r2SCAN predicts that La₂ZrN₂S₂ (I4/mmm, #139) has a mean Bader basin volume (La) of 20.0 Å³, a mean Bader basin volume (Zr) of 10.5 Å³, a mean Bader basin volume (N) of 14.1 Å³ and a mean Bader basin volume (S) of 27.9 Å³.
r2SCAN predicts that MgRh2Zn (P4/mmm) has a resistivity times mean free path along worst axis of 9.38 ×10⁻¹⁶ Ω m².
r²SCAN+rVV10 gives Co₂PdTe₃ (P2₁/m, #11) a states at the Fermi level per eV per atom of its element (Co 3d) of 0.69, a states at the Fermi level per eV per atom of its element (Pd 4d) of 0.27, a states at the Fermi level per eV per atom of its element (Te 5s) of 0.009 and a states at the Fermi level per eV per atom of its element (Te 5p) of 0.42.
rMS-RPBEl gives Ca3PbF8 (Pm-3m) a volume of 15.4 Å³ per atom.
r²SCAN+rVV10 gives Sr₂Nb₂O₇(010) (Cmc2₁) grown on ZnGa₂Te₄(100) (I4̄) a work of separation of 0.18 J/m², a shortest distance across of 3.13 Å and an interface dipole of 0.08 eV.
r2SCAN gives YCu₄Au₃O₁₂ (Im3̄, #204) an energy above hull of 0.0 meV/atom, a cohesive energy of 4.10 eV/atom, a density of 9.06 g/cm³ and a formation energy with spin-orbit coupling of -0.908 eV/atom.
r2SCAN gives Zr₂ReCN (P4/nmm, #129) a formation energy of -1.24 eV per atom.
r²SCAN+U predicts that Li₄BaCu₃F₁₂ (Im3̄, #204) has a site moments (Cu) of 0.79 μB and a site moments (F) of 0.05 μB.
r2SCAN predicts that TaNb₁₄Ir (Cmmm, #65) (remark: metallic, and in good metals electrons carry most of the heat) has a bulk over shear modulus of 6.39, a longitudinal sound speed of 4.80 km/s, a transverse sound speed of 1.73 km/s, a mean sound speed of 1.96 km/s, a Debye temperature of 224 K and a minimum lattice thermal conductivity of 0.68 W/(m K).
r2SCAN predicts that a neutral titanium-site vacancy in HfTi₃Se (Pnma, #62) (4c site (0.42, 0.25, 0.72), under Ti-rich conditions) has a unrelaxed formation energy of 1.87 eV and a change of net moment of 1.7 μB.
r2SCAN predicts that Ti₂MoZn (P4/mmm, #123) has a quadrupole coupling size (Mo) of 4.26 MHz, a highest NQR line (Mo) of 1.28 MHz, a field gradient Vzz (Zn) of 0.89 ×10²¹ V/m², a field gradient's asymmetry (Zn) of 0.00, a quadrupole coupling size (Zn) of 2.63 MHz and a highest NQR line (Zn) of 0.789 MHz.
r²SCAN with HSE06 band edges predicts that interstitial Cr in Si2ON2 (Cmc21) (in the growth that favours it most) has a formation energy with Fermi level in mid gap of 2.66 eV.
DD-RSH-CAM gives a tantalum-site vacancy in Li₈TaNb₇O₂₄ (R3, #146) (remark: further charges may be stable) a transition level above valence band (+3/0) of 2.33 eV, a transition level below conduction band (+3/0) of 3.88 eV, a transition level above valence band (0/-1) of 3.06 eV, a transition level below conduction band (0/-1) of 3.14 eV, a transition level above valence band (-1/-5) of 3.15 eV and a transition level below conduction band (-1/-5) of 3.06 eV.
LAK gives EuIrGe3 (I4mm) a spin moment of Eu of 6.77 μB.
r²SCAN+rVV10 predicts that Fdd2 PdF4(100) on P42/mnm SnO2(101), fit 2 has a shortest distance across of 1.89 Å.
r2SCAN predicts that RbKBaSnI₆ (R3, #146) has a volume of 50.3 Å³ per atom.